B4 zinc oxide, vacancy–Ga complex (V$_\text{Zn}$–Ga$_\text{Zn}$)
functional: PBE0
pair binding energy for Ga$_\text{Zn}$[+1] + V$_\text{Zn}$[0] → (Ga$_\text{Zn}$-V$_\text{Zn}$)[+1] (positive if bound): 0.43 eV
pair binding energy for Ga$_\text{Zn}$[+1] + V$_\text{Zn}$[−1] → (Ga$_\text{Zn}$-V$_\text{Zn}$)[0] (positive if bound): 0.75 eV
pair binding energy for Ga$_\text{Zn}$[+1] + V$_\text{Zn}$[−2] → (Ga$_\text{Zn}$-V$_\text{Zn}$)[−1] (positive if bound): 1.06 eV

monoclinic vanadium pentoxide (V$_{2}$O$_{5}$) [C2/m]
functional: r2SCAN+SOC
equilibrium electron-hole pair density of the undoped crystal at 900 K: 6.3e+15 cm⁻³

orthorhombic CsBeAsO$_{4}$ [Pna2$_{1}$]
functional: r²SCAN
mean Bader charge on cesium atoms: 0.89 e
mean Bader charge on beryllium atoms: 1.77 e
mean Bader charge on arsenic atoms: 2.88 e
mean Bader charge on oxygen atoms: -1.39 e

stronadelphite (strontium fluorapatite), conduction electrons
functional: r2SCAN+SOC
max. power factor/τ (T = 300 K): 2.9 ×10¹⁰ W/(m K² s)
max. power factor/τ (T = 600 K): 7.9 ×10¹⁰ W/(m K² s)
max. power factor/τ (T = 900 K): 14 ×10¹⁰ W/(m K² s)

trigonal ZnMnSe$_{2}$ [P3m1]
functional: r2SCAN and PBEsol+U
single-crystal elastic constant C11: 84.4 GPa
single-crystal elastic constant C12: 43.2 GPa
single-crystal elastic constant C13: 40.3 GPa
single-crystal elastic constant C33: 107 GPa
single-crystal elastic constant C44: 17.1 GPa
single-crystal elastic constant C14: -0.2 GPa

orthorhombic Al$_{2}$VO$_{4}$ [Imma]
functional: r²SCAN
shear modulus of elasticity: 85 GPa
Young's modulus (Y): 224 GPa

trigonal SrMg$_{2}$As$_{2}$(10-11)/hexagonal CdS(10-10) heterojunction
functional: r2SCAN+rVV10 with HSE06 band edges
valence band offset (SrMg$_{2}$As$_{2}$ relative to CdS): 1.00 eV
conduction band offset (SrMg$_{2}$As$_{2}$ relative to CdS): 0.671 eV

trigonal TlMnSbCl$_{6}$ [P312]
functional: HSE
calculated min. direct gap: 3.92 eV
calculated band gap with SOC: 3.56 eV

tetragonal Hf$_{3}$Os$_{2}$AgBi [I4/mmm]
functional: r²SCAN
theoretical density: 14.45 g/cc
signed distance to the hull of all other phases (positive above): 56 meV per atom
cohesive energy E$_{c}$: 6.26 eV per atom
density of states at the Fermi energy: 0.41 per eV per atom

ErHg3 [P63/mmc], (0001) surface, ending in ErHg3 over ErHg3
functional: r²SCAN
directionally averaged tensile surface stress: 2.0 N/m

IrTi4Al5 [P4/mmm]
functional: r²SCAN
cell volume per atom: 16 Å³/atom

P63/mmc K3As(0001) on F-43m GaAs(110)
functional: r2SCAN+rVV10
interfacial work of separation: 0.349 J m⁻²
smallest cross-interface atomic separation: 3.16 angstrom
interfacial dipole: -1.86 eV